Calculated properties

- diamond cubic silicon: GFN1-xTB (tight binding) cell volume V (8 atoms) 175.9 Å³, volume per atom 21.98 Å³
- YGdCuO4 (yttrium gadolinium copper oxide) [Cmcm]: DFT-PBEsol unit cell volume (28 atoms) 344.0 Å³
- MgZn4Se5 (magnesium zinc selenide) [I-4m2]: DFT (LDA) unit cell volume 448.1 Å³, number of formula units Z 2, volume per atom 22.41 Å³
- C3HfNTi3 [R3m]: DFT-PBEsol volume of the conventional unit cell (hexagonal axes) 248.3 Å³, number of atoms in the cell 24
- Rh2PdH2 (rhodium palladium hydride) [I-4m2]: DFT-r2SCAN cell volume (Z = 2) 100.5 Å³, volume per atom 10.05 Å³
- Mn3Rh4Sb3 (manganese rhodium antimonide) [P-3m1]: r2SCAN+rVV10 unit cell volume (10 atoms) 173.2 Å³, volume per atom 17.32 Å³
- Ag2GeHgS4 [I-42m]: optPBE-vdW volume of the conventional unit cell 386.9 Å³, number of formula units Z 2
- Ru-Ni-Cu compound RuNi3Cu4 [Cmm2]: DFT-r2SCAN volume of the conventional unit cell (16 atoms) 183.7 Å³
- chalcopyrite cadmium silicon arsenide [I-42d]: r2SCAN+D3 unit cell volume (Z = 4) 377.0 Å³, volume per atom 23.56 Å³
- DyVO4 (dysprosium vanadate) [P6222]: DFT-PBEsol unit cell volume 280.8 Å³, number of formula units Z 3
- β-manganese monoboride: DFT-PBE unit-cell volume 66.69 Å³, number of formula units Z 4
- RaTiO3 (radium titanium oxide) [R3m]: DFT-HSE06 volume of the conventional unit cell (hexagonal axes, 15 atoms) 207.2 Å³
- Ac2BrF5 [P-3]: DFT-r2SCAN cell volume V (Z = 6) 903.8 Å³
- Rb2Hg3Se4 (rubidium mercury selenide) [Ibam]: r2SCAN+rVV10 cell volume 1090 Å³, number of formula units Z 4, volume per atom 30.27 Å³
- luzonite-type AlAs4Ga3: DFT-PBEsol unit cell volume 181.9 Å³, number of atoms in the cell 8
- MnO3Sb [R3m]: DFT-PBEsol volume of the conventional unit cell (hexagonal axes, 15 atoms) 187.5 Å³
- wurtzite gallium phosphide [P63mc]: DFT-PBEsol cell volume 80.26 Å³, number of atoms in the cell 4
- La-Ag-Zn compound La2AgZn3 [Cm]: DFT-HSE06 volume of the conventional unit cell 281.0 Å³, number of atoms in the cell 12
- CaSc2Te3 [P-3m1]: vdW-DF-C09 cell volume V 159.3 Å³, number of atoms in the cell 6
- Au2HgSiSe4 [I-42m]: WC cell volume V 404.7 Å³, number of atoms in the cell 16
- ZrO2 (zirconia) [Pca21]: PET-OMAD-S (machine-learned potential) volume of the unit cell (Z = 4) 134.5 Å³
- ClRe3S4 [P-1]: PET-MAD-S 1.6+D3(BJ) (machine-learned potential) unit cell volume (16 atoms) 324.7 Å³
- VW3Se7Te [P3m1]: rVV10 unit cell volume 262.8 Å³, number of atoms in the cell 12
- AuO3Se [P21/m]: DFT-PBEsol volume of the conventional unit cell (20 atoms) 269.0 Å³